| crystal | symmetry | theory | result |
|---|---|---|---|
| Ra2SrReO6 | R-3 | DFT-r2SCAN | principal component of the electric field gradient at the radium site -2.48 ×10²¹ V/m²; quadrupole asymmetry parameter for radium 0.00; principal component of the electric field gradient at the strontium site 0.32 ×10²¹ V/m²; quadrupole asymmetry parameter for strontium 0.00; magnitude of e²qQ/h at the Sr site 2.35 MHz; highest-frequency Sr NQR line 0.392 MHz |
| alpha-F4Mn | - | r2SCAN+U | principal component of the electric field gradient at the manganese site 3.97 ×10²¹ V/m²; quadrupole asymmetry parameter for manganese 0.23; magnitude of e²qQ/h at the Mn site 31.7 MHz; highest-frequency Mn NQR line 9.39 MHz |
| YTiCo | P4/nmm | DFT-r2SCAN | principal component of the electric field gradient at the yttrium site 0.79 ×10²¹ V/m²; quadrupole asymmetry parameter for yttrium 0.00; principal component of the electric field gradient at the titanium site 3.04 ×10²¹ V/m²; quadrupole asymmetry parameter for titanium 0.00; magnitude of e²qQ/h at the Ti site 18.2 MHz; highest-frequency Ti NQR line 3.90 MHz |
| V6AlP | Pm-3 | DFT-r2SCAN | principal component of the electric field gradient at the vanadium site -3.15 ×10²¹ V/m²; quadrupole asymmetry parameter for vanadium 0.65; magnitude of e²qQ/h at the V site 3.96 MHz; highest-frequency V NQR line 0.810 MHz; principal component of the electric field gradient at the aluminum site 0.00 ×10²¹ V/m²; principal component of the electric field gradient at the phosphorus site 0.00 ×10²¹ V/m² |
| BaGa2LaPd2 | P-3m1 | DFT-r2SCAN | principal component of the electric field gradient at the gallium site 12.8 ×10²¹ V/m²; quadrupole asymmetry parameter for gallium 0.00; magnitude of e²qQ/h at the Ga site 52.9 MHz; highest-frequency Ga NQR line 26.4 MHz |
| Ga4Ti3Zn | Pmna | DFT-r2SCAN | principal component of the electric field gradient at the zinc site 4.06 ×10²¹ V/m²; quadrupole asymmetry parameter for zinc 1; magnitude of e²qQ/h at the Zn site 12.0 MHz; highest-frequency Zn NQR line 3.17 MHz |
| AuCa6Sb2 | P-62m | r2SCAN+rVV10 | principal component of the electric field gradient at the antimony site 0.93 ×10²¹ V/m²; quadrupole asymmetry parameter for antimony 0.00; magnitude of e²qQ/h at the Sb site 12.2 MHz; highest-frequency Sb NQR line 3.67 MHz |
| Al2FeO4 | I41/amd | r2SCAN+U | principal component of the electric field gradient at the iron site 19.7 ×10²¹ V/m²; quadrupole asymmetry parameter for iron 0.00; principal component of the electric field gradient at the aluminum site -1.09 ×10²¹ V/m²; quadrupole asymmetry parameter for aluminum 0.48; magnitude of e²qQ/h at the Al site 3.88 MHz; highest-frequency Al NQR line 1.12 MHz |
| Al3Sc2Y3 | Immm | DFT-r2SCAN | principal component of the electric field gradient at the scandium site -1.58 ×10²¹ V/m²; quadrupole asymmetry parameter for scandium 0.84; magnitude of e²qQ/h at the Sc site 8.41 MHz; highest-frequency Sc NQR line 1.66 MHz |
| At2BrLa | Cmcm | r2SCAN+rVV10 | principal component of the electric field gradient at the bromine site -11.9 ×10²¹ V/m²; quadrupole asymmetry parameter for bromine 0.11; magnitude of e²qQ/h at the Br site 89.0 MHz; highest-frequency Br NQR line 44.6 MHz |
| O3TiZn | Cmc21 | DFT-r2SCAN | principal component of the electric field gradient at the zinc site 5.73 ×10²¹ V/m²; quadrupole asymmetry parameter for zinc 0.93; magnitude of e²qQ/h at the Zn site 16.9 MHz; highest-frequency Zn NQR line 4.52 MHz; principal component of the electric field gradient at the titanium site 2.03 ×10²¹ V/m²; quadrupole asymmetry parameter for titanium 0.61 |
| K2HfGe2O7 | C2/c | DFT-r2SCAN | principal component of the electric field gradient at the potassium site 1.70 ×10²¹ V/m²; quadrupole asymmetry parameter for potassium 0.20; magnitude of e²qQ/h at the K site 2.48 MHz; highest-frequency K NQR line 1.25 MHz; principal component of the electric field gradient at the hafnium site 7.81 ×10²¹ V/m²; quadrupole asymmetry parameter for hafnium 0.98 |
| BaLaPd2Sb2 | P-3m1 | r2SCAN+rVV10 | principal component of the electric field gradient at the barium site -5.21 ×10²¹ V/m²; quadrupole asymmetry parameter for barium 0.00; magnitude of e²qQ/h at the Ba site 29.8 MHz; highest-frequency Ba NQR line 14.9 MHz; principal component of the electric field gradient at the lanthanum site -0.91 ×10²¹ V/m²; quadrupole asymmetry parameter for lanthanum 0.00 |
| CuPt2Si2Y | P-3m1 | DFT-r2SCAN | principal component of the electric field gradient at the silicon site 2.88 ×10²¹ V/m²; quadrupole asymmetry parameter for silicon 0.00 |
| MgO8V4 | Pm | r2SCAN+U | principal component of the electric field gradient at the magnesium site -1.95 ×10²¹ V/m²; quadrupole asymmetry parameter for magnesium 0.41; magnitude of e²qQ/h at the Mg site 9.39 MHz; highest-frequency Mg NQR line 2.73 MHz |
| Ba2P2Se6 | P21/c | r2SCAN+rVV10 | principal component of the electric field gradient at the barium site -3.54 ×10²¹ V/m²; quadrupole asymmetry parameter for barium 0.81; magnitude of e²qQ/h at the Ba site 20.2 MHz; highest-frequency Ba NQR line 11.2 MHz; principal component of the electric field gradient at the phosphorus site 0.28 ×10²¹ V/m²; quadrupole asymmetry parameter for phosphorus 0.51 |
| As2FeLa6 | P-62m | r2SCAN+rVV10 | principal component of the electric field gradient at the iron site -5.60 ×10²¹ V/m²; quadrupole asymmetry parameter for iron 0.11; principal component of the electric field gradient at the arsenic site -0.54 ×10²¹ V/m²; quadrupole asymmetry parameter for arsenic 0.50; magnitude of e²qQ/h at the As site 4.09 MHz; highest-frequency As NQR line 2.13 MHz |
| BiKNa4O5 | C2/m | DFT-r2SCAN | principal component of the electric field gradient at the potassium site 8.35 ×10²¹ V/m²; quadrupole asymmetry parameter for potassium 0.92; magnitude of e²qQ/h at the K site 12.2 MHz; highest-frequency K NQR line 6.90 MHz; principal component of the electric field gradient at the bismuth site 45.7 ×10²¹ V/m²; quadrupole asymmetry parameter for bismuth 0.13 |
| Cu2Pd5Sc | Pbam | DFT-r2SCAN | principal component of the electric field gradient at the scandium site 1.19 ×10²¹ V/m²; quadrupole asymmetry parameter for scandium 0.54; magnitude of e²qQ/h at the Sc site 6.32 MHz; highest-frequency Sc NQR line 1.31 MHz; principal component of the electric field gradient at the copper site -1.56 ×10²¹ V/m²; quadrupole asymmetry parameter for copper 0.57 |
| AuLa2Ni4P3 | P-4m2 | DFT-r2SCAN | principal component of the electric field gradient at the lanthanum site 1.05 ×10²¹ V/m²; quadrupole asymmetry parameter for lanthanum 0.25; magnitude of e²qQ/h at the La site 5.22 MHz; highest-frequency La NQR line 1.11 MHz |
| IO3Tl | R3m | DFT-r2SCAN | principal component of the electric field gradient at the oxygen site 13.8 ×10²¹ V/m²; quadrupole asymmetry parameter for oxygen 0.04; magnitude of e²qQ/h at the O site 8.52 MHz; highest-frequency O NQR line 2.56 MHz |
| Ag3F12La | R-3c | DFT-r2SCAN | principal component of the electric field gradient at the silver site -19.5 ×10²¹ V/m²; quadrupole asymmetry parameter for silver 0.13; principal component of the electric field gradient at the lanthanum site 14.1 ×10²¹ V/m²; quadrupole asymmetry parameter for lanthanum 0.00; magnitude of e²qQ/h at the La site 70.1 MHz; highest-frequency La NQR line 15.0 MHz |
| AuSSe2SrY | Cmcm | DFT-r2SCAN | principal component of the electric field gradient at the strontium site -1.50 ×10²¹ V/m²; quadrupole asymmetry parameter for strontium 0.68; magnitude of e²qQ/h at the Sr site 11.1 MHz; highest-frequency Sr NQR line 1.77 MHz; principal component of the electric field gradient at the yttrium site 2.27 ×10²¹ V/m²; quadrupole asymmetry parameter for yttrium 0.47 |
| IK4P21 | Cmcm | r2SCAN+rVV10 | principal component of the electric field gradient at the iodine site -5.64 ×10²¹ V/m²; quadrupole asymmetry parameter for iodine 0.96; magnitude of e²qQ/h at the I site 93.7 MHz; highest-frequency I NQR line 25.0 MHz |